| Crystal | Space group | Case | Theory | Remark | Result |
|---|---|---|---|---|---|
| rhombohedral HgZnO2 | R-3m | biaxially strained by -2.4% in the (10-10) plane | DD-r2SCANH | doubtful: a label or description may not fit the structure that was computed | calculated minimum direct band gap 3.024 eV |
| Cs2SrSn2Se4 | C2/m | - | PBEsol | - | G_H 10.48 GPa; Young's modulus (Voigt–Reuss–Hill average) 27.12 GPa; Poisson's ratio ν_H in the Hill approximation 0.293; polycrystalline longitudinal sound velocity 2.695 km/s; polycrystalline transverse sound velocity 1.457 km/s; Debye characteristic temperature from elastic data 149.6 K |
| rhombohedral Cu2MoBr6 | R-3 | biaxially strained by -1.2% in the (0001) plane | PBEsol+DMFT | - | largest lasting magnetic moment of any d shell in the paramagnetic regime 2.100 μB; largest equal-time local magnetic moment of any d shell 2.586 μB |
| rhombohedral CaNi4O8 | R-3m | S substituting for O (SO) (site 1 of 2), 1 out of 16 | HSE06 | - | calculated max. energy gap near E_F 1.387 eV; calculated energy gap between occupied and unoccupied states 1.387 eV; net spin magnetization integrated over the cell 4 μB; highest spin magnetic moment among all atomic sites 1.702 μB |
| SrPd2(100)/Bi2TeO6(010) contact | - | - | r2SCAN+rVV10 with HSE06 band edges | this method failed a lab check: a barrier's change between two metals on one substrate | barrier height Φ_Bn 0.509 eV; barrier height Φ_Bp 2.46 eV |
| orthorhombic indium(II) selenide(110) surface | Pnnm | top layer Se, then Se and In | r2SCAN+rVV10 | - | mean in-plane tensile surface stress 0.1 N/m |
| trigonal ZrTi3Zn8 | P3m1 | - | r2SCAN | - | Zr-site V_zz -0.39 ×10²¹ V/m²; asymmetry parameter of the electric field gradient at Zr 0.00; magnitude of e²qQ/h at the Zr site 1.66 MHz; highest NQR transition frequency for Zr 0.498 MHz |
| inverse weberite ZnFeF5·2H2O | - | - | r2SCAN+U | - | energy above the ground-state hull 0.0 meV atom⁻¹; calculated density 3.21 g/cm3 |
| monoclinic YMg3Pt | P21/m | - | r2SCAN | metallic, and in good metals electrons carry most of the heat | B/G ratio 2.54; longitudinal speed of sound 4.07 km/s; speed of sound (transverse waves) 2.07 km/s; mean sound velocity v_m 2.32 km/s; Debye temperature θ_D 245 K; amorphous limit of the lattice thermal conductivity 0.58 W/mK |
| Tutton salt Tl2Cu(SeO4)2·6H2O | - | - | r2SCAN+U | - | Se-site V_zz -1.80 ×10²¹ V/m²; asymmetry parameter of the electric field gradient at Se 0.66 |
| monoclinic Sr2N2Br | C2/c | - | r2SCAN shifted to the HSE06 gap | - | refractive index extrapolated to infinite wavelength 2.72; electronic dielectric constant 7.40; Δn(λ → ∞) 1.269; birefringence Δn at 589 nm 0.336; direct absorption onset at α = 1 μm⁻¹ 1.18 eV; calculated optical absorption onset relative to E_g 0.18 eV |
| tetragonal Ag4TeS4 | I4/m | - | r2SCAN | - | ħω_p (intraband, unscreened) 2.68 eV; smallest principal Drude plasma energy ħω_p 2.27 eV; lowest-energy plasmon 1.97 eV; above-plasmon transparency window width 0.00 eV; solar-weighted absorptance of an optically thick sample 63 %; daylight transmission at 10 nm thickness 58 % |